Within r2SCAN+rVV10, Pa₂CeCs₂Se₆ (space group #12) is found to have an energy above the ground-state hull of 39 meV/atom, a cohesive energy Ec of 5.00 eV per atom, a N(EF) of 0.38 per eV per atom, a bare Sommerfeld coefficient of 9.9 mJ/(mol K²), a density ρ of 5.53 g/cm^3 and an E_form (SOC) of -1.735 eV per atom.
Within r2SCAN, In₂Sc₂YN₅ (space group #12) is found to have a lowest zone-center optical phonon frequency (negative if imaginary) of 117.2 1/cm, an orientation-averaged linear thermal expansion coefficient αL(300 K) of 9.000 10⁻⁶/K, an average Grüneisen parameter at 300 K of 1.907, a Cp(300 K) of 204.4 J/(mol K) and an absolute entropy at 298.15 K of 204.4 J/(mol K).